DFT results

formula  space group  theory  result
TiNiBaS3  Cmcm  r2SCAN with spin–orbit coupling  orbital magnetic moment of titanium with spins along the b axis 0.001 μB; Ti orbital moment for magnetization along the c axis -0.003 μB
Ni2Pt2Cu3  C2/m  r2SCAN with spin–orbit coupling  orbital magnetic moment of platinum with spins along the b axis 0.059 μB